Simulation summary

r²SCAN predicts that Co2Zr2Hf in P4/mbm, No. 127 has a magnetic moment of 0.00 μB/formula unit.

r2SCAN-L predicts that Cu2PdCo5O2 in I4/mmm, No. 139 (remark: another spin order may be lower) has a total magnetic moment of 6.44 μB per formula unit.